Simulation summary

Task: estimate the PBEsol+DMFT at 600 K result for Rb₂FeF₄ [I4/mmm, #139] (double counting: following, kelvin: 600).
Answer: magnetic-ion PDOS normalized to the total DOS at the poorer DMFT gap edge (0 when the gap is absent or determined by a wide band) 0.0 %